Computed values

r2SCAN predicts that NaBaB₅O₉ (P2₁/c, no. 14) has a ΔE_hull of 0.0 meV per atom, a cohesive energy (E_coh) of 6.45 eV atom⁻¹ and a density of 3.18 g/cm^3. When it is measured, the density is 3.232 g/cm³ (calculated from X-ray cell, X-ray diffraction). LDA predicts that Al₄NAs₂Sb (I4̄, no. 82) (same cell size and shape as Ga₄NAs₂Sb) (remark: without LO-TO splitting) has a highest Γ-point phonon frequency of 548 cm-1. HSE06 predicts that a Be interstitial adjacent to a Li-on-Ga substitution in GaN (remark: Li_Ga–Be_i(0) can rearrange into a lower defect; Li_Ga–Be_i(0) is lower with its parts further apart; Li_Ga–Be_i can rearrange into a lower defect) has a donor level (1+/0) above Ev of 0.43 eV and a donor level (1+/0) below Ec of 2.76 eV. r2SCAN gives Fe7Zn (Fm-3m) a net magnetization of 2.40 μB per atom.